{"formula": "ζ′-SnAu₅", "case": "+2.4% uniaxial strain along [0001]", "xc": "DFT (PBEsol)", "average Poisson strain [%]": -0.778}